First-principles data

delta-titanium(II) hydride
functional: PBEsol
E_form: -0.6 eV/atom
expt.: formation enthalpy = -144 kJ/mol (cubic, 298 K)